DFT results

We ran r2SCAN on the 99Ru Mössbauer resonance in Ru2SmSi2 [#139] and found that its Ru isomer shift relative to Ru metal is -0.29 mm/s, its quadrupole coupling eQV_zz at the Ru site is 0.46 mm/s, its V_zz at the Ru nucleus is 5.99 ×10²¹ V/m² and its ruthenium electric field gradient (EFG) asymmetry parameter is 0.00.
We ran r2SCAN on the 99Ru Mössbauer resonance in Ru2AcB2 [#70] and found that its Ru isomer shift relative to Ru metal is -0.02 mm/s, its quadrupole coupling eQV_zz at the Ru site is 1.04 mm/s, its V_zz at the Ru nucleus is 13.4 ×10²¹ V/m² and its ruthenium electric field gradient (EFG) asymmetry parameter is 0.44.
We ran r2SCAN on the 99Ru Mössbauer resonance in Ag2RuY8 [#12] and found that its Ru isomer shift relative to Ru metal is 0.08 mm/s, its quadrupole coupling eQV_zz at the Ru site is -0.53 mm/s, its V_zz at the Ru nucleus is -6.88 ×10²¹ V/m² and its ruthenium electric field gradient (EFG) asymmetry parameter is 0.30.
We ran r2SCAN on the 99Ru Mössbauer spectrum of Sc4RuIr2 [R-3m] and found that its Ru isomer shift relative to Ru metal is -0.20 mm/s, its quadrupole coupling eQV_zz at the Ru site is 0.07 mm/s, its V_zz at the Ru nucleus is 0.96 ×10²¹ V/m² and its ruthenium electric field gradient (EFG) asymmetry parameter is 0.00.
We ran r2SCAN on the 99Ru Mössbauer spectrum of Ru2AlSn [P4/mmm] and found that its Ru isomer shift relative to Ru metal is -0.60 mm/s, its quadrupole coupling eQV_zz at the Ru site is -0.05 mm/s, its V_zz at the Ru nucleus is -0.66 ×10²¹ V/m² and its ruthenium electric field gradient (EFG) asymmetry parameter is 0.00.
We ran r2SCAN on the 99Ru Mössbauer resonance in scheelite-type RuRbO4 and found that its Ru isomer shift relative to Ru metal is 0.77 mm/s, its quadrupole coupling eQV_zz at the Ru site is -1.03 mm/s, its V_zz at the Ru nucleus is -13.3 ×10²¹ V/m² and its ruthenium electric field gradient (EFG) asymmetry parameter is 0.00.
We ran r2SCAN on the 99Ru Mössbauer spectrum of Zr2Fe3Ru [P63/mmc] and found that its Ru isomer shift relative to Ru metal is 0.14 mm/s, its quadrupole coupling eQV_zz at the Ru site is -0.44 mm/s, its V_zz at the Ru nucleus is -5.71 ×10²¹ V/m² and its ruthenium electric field gradient (EFG) asymmetry parameter is 0.00.
When the 99Ru Mössbauer resonance in OsRuRbO6 [#74] is calculated with r2SCAN, the Ru isomer shift relative to Ru metal is -0.03 mm/s, the quadrupole coupling eQV_zz at the Ru site is -0.33 mm/s, the V_zz at the Ru nucleus is -4.22 ×10²¹ V/m² and the ruthenium electric field gradient (EFG) asymmetry parameter is 0.22.